According to r²SCAN, Ti2IrPtCu2Al2 (P-4m2) has an elastic tensor component C11 of 293 GPa, an elastic tensor component C12 of 96.3 GPa, an elastic tensor component C13 of 174 GPa, an elastic tensor component C33 of 214 GPa, an elastic tensor component C44 of 91.7 GPa and an elastic tensor component C66 of 19.4 GPa.

According to r²SCAN, MgCoZn (Imma) has an elastic tensor component C11 of 198 GPa, an elastic tensor component C12 of 27.5 GPa, an elastic tensor component C13 of 71.8 GPa, an elastic tensor component C22 of 157 GPa, an elastic tensor component C23 of 75.1 GPa and an elastic tensor component C33 of 168 GPa.